{"formula": "orthorhombic Zr3SnC", "sg": "No. 63", "xc": "DFT (r2SCAN)", "volume of the unit cell [Å³]": 380.6, "number of atoms in the cell": 20}
{"formula": "tetragonal Ti2ZrCN2", "sg": "No. 139", "xc": "PET-OMAD-S (machine-learned potential)", "volume of the unit cell (12 atoms) [Å³]": 126.0}
{"formula": "MgZn4O5", "sg": "P3m1", "xc": "DFT (r2SCAN)", "volume of the unit cell [Å³]": 236.2, "number of atoms in the cell": 20}
{"formula": "MnSi62S", "sg": "R3m", "xc": "DFT (r2SCAN)", "volume of the unit cell (hexagonal axes, Z = 3) [Å³]": 3878}
{"formula": "rhombohedral CdIn4P4S", "sg": "No. 160", "xc": "DFT (r2SCAN)", "volume of the unit cell (hexagonal axes) [Å³]": 770.7, "number of atoms in the cell": 30, "volume per atom [Å³]": 25.69}
{"formula": "hexagonal CaBi2HfO6", "sg": "No. 187", "xc": "DFT (r2SCAN)", "volume of the unit cell (Z = 1) [Å³]": 156.5}
{"formula": "monoclinic Tl2TbDySe4", "sg": "No. 10", "xc": "r2SCAN+rVV10", "volume of the unit cell [Å³]": 228.1, "number of formula units Z": 1}
{"formula": "cubanite (CuFe2S3)", "sg": "No. 62", "xc": "DFT-PBE", "volume of the unit cell [Å³]": 433.4, "number of atoms in the cell": 24}
{"formula": "orthorhombic BaPbZr2O6", "sg": "No. 38", "xc": "SevenNet-0 (machine-learned potential)", "volume of the unit cell [Å³]": 306.8, "number of formula units Z": 2, "volume per atom [Å³]": 15.34}
{"formula": "rhombohedral SiSbS3", "sg": "No. 148", "xc": "r2SCAN+D3(BJ)", "volume of the unit cell (hexagonal axes) [Å³]": 695.6, "number of formula units Z": 6, "volume per atom [Å³]": 23.19}
{"formula": "tetragonal BaCuZnAs2", "sg": "No. 119", "xc": "DFT (r2SCAN)", "volume of the unit cell [Å³]": 218.7, "number of atoms in the cell": 10}
{"formula": "tetragonal MoNi4Cu", "sg": "No. 97", "xc": "EAM (force field)", "volume of the unit cell [Å³]": 162.9, "number of atoms in the cell": 12}
{"formula": "rhombohedral HfTa2Si2C5", "sg": "No. 160", "xc": "DFT (r2SCAN)", "volume of the unit cell (hexagonal axes) [Å³]": 389.8, "number of formula units Z": 3, "volume per atom [Å³]": 12.99}
{"formula": "SnPbS4", "sg": "I422", "xc": "DFT-PBEsol", "volume of the unit cell [Å³]": 268.1, "number of formula units Z": 2}
{"formula": "zinc-blende SnGe", "xc": "GFN1-xTB (tight binding)", "volume of the unit cell [Å³]": 226.2, "number of formula units Z": 4, "volume per atom [Å³]": 28.28}
{"formula": "monoclinic InGa4N4Sb", "sg": "No. 8", "xc": "PET-OMat-S (machine-learned potential)", "volume of the unit cell [Å³]": 304.0, "number of formula units Z": 2, "volume per atom [Å³]": 15.20}